First-principles data

Within r²SCAN, rhombohedral Zr3NaO2N2 [R-3m] is found to have a total magnetic moment of 0.00 μB per formula unit.
Within r²SCAN+D4, montroydite (mercury monoxide) [Pnma] is found to have a total magnetic moment of 0.00 μB per formula unit.
Within GGA-PBE, tetragonal Au2NiSrAs [P4/nmm] is found to have a total magnetic moment of 0.00 μB per formula unit.
Ta2WMo3 [P4mm] was studied in r²SCAN, where its total magnetic moment equals 0.00 μB per formula unit.
Within GGA-PBE, alpha-sodium iridate is found to have a total magnetic moment of 1.00 μB per formula unit.
Within MS-B86bl, L21 GaIr2Mn (remark: other calculations of this phase find no net moment) is found to have a total magnetic moment of 4.05 μB per formula unit.
monoclinic PNH3F [P21/c] was studied in r²SCAN+D4, where its total magnetic moment equals 0.00 μB per formula unit.
triclinic Re2TeSe3 [P-1] was studied in r²SCAN+rVV10, where its total magnetic moment equals 0.00 μB per formula unit.
tetragonal AlCo3 [P4/mmm] was studied in r²SCAN, where its total magnetic moment equals 4.97 μB per formula unit.
AgCa2YSe4 [I4/mmm] was studied in GGA-PBEsol, where its total magnetic moment equals 0.00 μB per formula unit.
Within vdW-DF-C09, monoclinic CoFeB2 [P21/m] is found to have a total magnetic moment of 0.00 μB per formula unit.
Y3CBr3 [R-3] was studied in r²SCAN+rVV10 (remark: the magnetic order is undecided), where its total magnetic moment equals 0.59 μB per formula unit.
Within HSE06, chalcopyrite ZnSiP2 [I-42d] is found to have a total magnetic moment of 0.00 μB per formula unit.
Within r²SCAN, Ba3RhAs3 [F-43m] (remark: the magnetic order is undecided) is found to have a total magnetic moment of 0.50 μB per formula unit.
Within r²SCAN, TlY2F7 [Pmmn] is found to have a total magnetic moment of 0.00 μB per formula unit.
rhombohedral Sc4CsSiTe4 [R-3m] was studied in r²SCAN+rVV10, where its total magnetic moment equals 0.00 μB per formula unit.
Within r²SCAN+D3(BJ), monoclinic CuP2VS6 [P2/c] (remark: not the ground state) is found to have a total magnetic moment of 2.0 μB per formula unit.
Within rev-vdW-DF2, triclinic S2AsCl3 [P-1] is found to have a total magnetic moment of 0.00 μB per formula unit.
Within HISS, orthorhombic AuPd3Fe [Cmcm] (remark: another spin order may be lower) is found to have a total magnetic moment of 3.92 μB per formula unit.
Li2CoN [P4/mmm] was studied in r²SCAN, where its total magnetic moment equals 0.00 μB per formula unit.
cubic WFeBa2O6 [Fm-3m] was studied in r²SCAN, where its total magnetic moment equals 4.0 μB per formula unit.
Within r²SCAN+U, Ti2Sb2O7 [P21] is found to have a total magnetic moment of 0.00 μB per formula unit.
Within GGA-PBE, hexagonal Ni2Co2SiGe [P-6m2] (remark: another spin order may be lower) is found to have a total magnetic moment of 0.71 μB per formula unit.
monoclinic potassium ytterbium double tungstate was studied in MS2, where its total magnetic moment equals 1.00 μB per formula unit.
hexagonal PbPdY [P-62m] was studied in r²SCAN, where its total magnetic moment equals 0.00 μB per formula unit.
Within r²SCAN, orthorhombic Ni2CaBaSi2 [Pmc21] is found to have a total magnetic moment of 0.00 μB per formula unit.
tetragonal PdRuSc2 [P4/mmm] was studied in r²SCAN, where its total magnetic moment equals 0.00 μB per formula unit.
Within r²SCAN, monoclinic Fe4Cu2Tl4O9 [Cm] is found to have a total magnetic moment of 0.00 μB per formula unit.
cubic Fe2NbTi3B [Fd-3m] was studied in GGA-PBE, where its total magnetic moment equals 0.01 μB per formula unit.
monoclinic InSbO4 (indium antimonate) [P2/c] was studied in r²SCAN+rVV10, where its total magnetic moment equals 0.00 μB per formula unit.
Within r²SCAN, tetragonal CuPt2Si6 [I4/mmm] is found to have a total magnetic moment of 0.00 μB per formula unit.
K2PdBr6 [Fm-3m] was studied in rev-vdW-DF2, where its total magnetic moment equals 0.00 μB per formula unit.